| Compound | Space group | System | Theory | Median group velocity of heat-carrying phonons along the direction of highest thermal conductivity [km/s] | Median relaxation time of heat-carrying phonons along the highest-κ direction [ps] |
|---|---|---|---|---|---|
| V3S4 | P63/m | at 600 K | DFT-r2SCAN | 2.6 | 5.7 |